First-principles data

## tetragonal ordered InSb0.5P0.5 (P-4m2)
HSE06 results
volume of the unit cell: 120.4 Å³
number of atoms in the cell: 4

## A15 Mo3Ga (Pm-3n)
HSEsol results
volume of the unit cell (8 atoms): 116.5 Å³

## orthorhombic BaGaSi5 (Pnma)
r2SCAN results
volume of the unit cell (28 atoms): 581.0 Å³

## cubic CsKAgInCl6 (F-43m)
LDA results
volume of the unit cell: 1043 Å³
number of formula units Z: 4
volume per atom: 26.06 Å³